DFT results

According to r²SCAN with HSE06 band edges, As on O's site in alpha-Al2O3 in R-3c (remark: further charges may be stable) has an emission width at 300 K (hole capture at charge -1) of 0.77 eV.